First-principles data

crystal & method & remark & result \\
\hline
P6/mmm YB2(11-20) on P-4m2 InGaSb2(100) [zincblende (110)] & r2SCAN+rVV10 & this method failed a lab check: work of separation & ideal work of separation (W_sep) 1.77 J/m^2 \\
P21/c TaON(100) on P63mc ZnO(10-10) & r2SCAN+rVV10 & - & ideal work of separation (W_sep) 1.01 J/m^2; shortest distance across the interface 1.91 Å; dipole-induced potential shift at the interface 0.378 eV \\
P6/mmm NbB2(0001) on P4/nmm SnO(001) & r2SCAN+rVV10 & this method failed a lab check: work of separation & ideal work of separation (W_sep) 1.85 J/m^2 \\
Pbam PbZrO3(001) on F-43m GaSb(100) & r2SCAN+rVV10 & - & ideal work of separation (W_sep) 1.13 J/m^2; shortest distance across the interface 1.87 Å; dipole-induced potential shift at the interface -1.22 eV \\
I4/mmm MoSi2(001) on P4_2/mnm CrO2(100) & r2SCAN+rVV10 & - & ideal work of separation (W_sep) 3.49 J/m^2; shortest distance across the interface 1.64 Å; Φ(film) − Φ(substrate) -1.81 eV \\
Pnma Rb2ZnCl4(011) on P6_3mc MgTe(10-10), coincidence cell 2 & r2SCAN+rVV10 & - & ideal work of separation (W_sep) 0.388 J/m^2; shortest distance across the interface 2.48 Å; dipole-induced potential shift at the interface -0.759 eV \\
P4/nmm ThOS(001) on Fd-3m Ge(100) & r2SCAN+rVV10 & - & ideal work of separation (W_sep) 0.997 J/m^2; shortest distance across the interface 2.50 Å; dipole-induced potential shift at the interface -0.0777 eV \\
P63/mmc Ti2GaC(10-10) on Imma BaAg2(011) & r2SCAN+rVV10 & - & ideal work of separation (W_sep) 1.27 J/m^2; shortest distance across the interface 2.63 Å; Φ(film) − Φ(substrate) 1.67 eV \\
P4_2/mnm SnO2(110) on Pm-3m SrTiO3(110) & r2SCAN+rVV10 & - & ideal work of separation (W_sep) 1.05 J/m^2; shortest distance across the interface 2.03 Å; dipole-induced potential shift at the interface 1.02 eV \\
Au(001) on Li3PO4(010) (lithiophosphate structure) & r2SCAN+rVV10 & this method failed a lab check: a work of adhesion's change between two substrates & separation work 0.58 J/m^2; interfacial work of adhesion (bounded above by 2γ of the metal) 0.58 J/m^2; contact angle θ 126 degrees \\
I4/mmm Ba2ZnN2(001) on Pnma BaCl2(100) & r2SCAN+rVV10 & - & ideal work of separation (W_sep) 0.306 J/m^2; shortest distance across the interface 3.25 Å; dipole-induced potential shift at the interface -0.965 eV \\
P-4m2 AlInP2(100) [zincblende (110)] on P-3m1 CaZn2P2(10-11) & r2SCAN+rVV10 & - & ideal work of separation (W_sep) 0.59 J/m^2; shortest distance across the interface 2.36 Å; dipole-induced potential shift at the interface 0.88 eV \\